First-principles data

PET-OMat-S (machine-learned potential) predicts that Fe$_2$Ir$_2$O$_7$ (iron iridium oxide) (Fd$\bar{3}$m) (remark: not the ground state) has a VRH Poisson's ratio of 0.306, a longitudinal sound velocity v$_l$ (polycrystalline) of 5.968 km/s, a transverse acoustic velocity v$_T$ in polycrystalline form of 3.154 km/s and a θ$_D$ from elastic constants of 476.0 K.